DFT results

BaNi$_3$Cu$_2$ (P6/mmm) by r²SCAN => Ni quadrupolar coupling constant C$_Q$ (absolute value) 10.2 MHz, highest nuclear quadrupole resonance frequency of nickel 5.50 MHz, main component V$_{zz}$ of the EFG tensor at Cu -6.38 ×10²¹ V/m², η of the EFG at Cu 0.00, Cu quadrupolar coupling constant C$_Q$ (absolute value) 33.9 MHz, highest nuclear quadrupole resonance frequency of copper 17.0 MHz
In$_4$AlP$_4$Sb (Imm2), -1.5% (001) biaxial strain by r²SCAN => V/N 25.8 Å³ per atom
Ca(BrO$_3$)$_2$ (P-3) by r²SCAN => formation energy per atom -0.68 eV per atom; vs measured: Ca(BrO3)2 (phase not stated): formation enthalpy -163.9 kcal/mol (298 K)
Ba$_2$RuTlO$_6$ (Fm-3m), at the lattice parameters of Ba$_2$RuAlO$_6$ by PBEsol => total magnetic moment per atom 0.30 μB per atom
La6Mg23P (Fm-3m) by r²SCAN => La 5d projected DOS at the Fermi level (states/eV per La atom) 1.79, La 4f projected DOS at the Fermi level (states/eV per La atom) 0.11, P 3p projected DOS at the Fermi level (states/eV per P atom) 0.061
cinnabar (mercury(II) sulfide), As$_\text{S}$ by the study of a defect (r²SCAN+rVV10, along one configuration coordinate) => defect luminescence FWHM at room temperature 0.32 eV, total Huang-Rhys (HR) factor of the defect centre 20.7
K$_2$NaPaTe$_4$ (P2/m) by r²SCAN+rVV10 => energy above the hull (EAH) 19 meV per atom, atomisation energy per atom 3.66 eV per atom, ρ$_{calc}$ 4.89 g/cc, ΔH$_f$ (incl. SOC) -1.188 eV per atom
CaZn$_2$AlSi (I-4m2) by r²SCAN => electronic density of states near the Fermi level (within about 0.2 eV) 0.176 states/eV per atom
HgSe (mercury(II) selenide) (P3$_2$21), -0.75% [1-100] uniaxial strain by HSE06 => lowest optical-branch frequency at the BZ center (negative for an imaginary mode) 28.67 cm⁻¹
Sr$_2$Rh$_2$Al (C2/c) by r²SCAN => 1/α at 30.4 nm (TDDFT) 20.4 nm, 1/α at 58.4 nm (TDDFT) 10.8 nm, R(30.4 nm) from TDDFT 0.96 %, R(58.4 nm) from TDDFT 4.62 %
a-InHfZnSnO$_x$ (In:Hf:Zn:Sn = 50:24:14:12) by r²SCAN+rVV10 (remark: a learned potential made the glass) => average Born effective charge of Hf 4.83 e, average Born effective charge of In 3.34 e, average Born effective charge of O -2.25 e, average Born effective charge of Sn 4.04 e, average Born effective charge of Zn 2.14 e
C6H18Cl4MnN2 (P21/c) by r²SCAN + SOC => magnetocrystalline anisotropy coefficient 0.0050 MJ/m³
Ta$_4$GeC$_2$S (P-6m2) by r²SCAN => imaginary part of the interband dielectric function at 0.5 eV 44, imaginary part of the interband dielectric function at 0.75 eV 45, imaginary part of the interband dielectric function at 1 eV 33, imaginary part of the interband dielectric function at 1.25 eV 36, imaginary part of the interband dielectric function at 1.5 eV 44, imaginary part of the interband dielectric function at 2 eV 21
monolayer Mo$_{0.75}$W$_{0.25}$Se$_2$ stacked on monolayer PtS$_2$ by r²SCAN+rVV10 with HSE06 band edges => barrier height for electrons going from the bottom layer to the top layer 0.442 eV
Fe$_3$Al$_2$Si$_3$(001) [P-1] contacted by TaN(10-10) [P-6m2] by r²SCAN+rVV10 with HSE06 band edges (remark: this method failed a lab check: a barrier's change between two metals on one substrate) => n-type Schottky barrier 0.87 eV, p-type Schottky barrier 0.13 eV
AlHBr$_4$ (C2/c) by HSE06 => calculated band gap 4.98 eV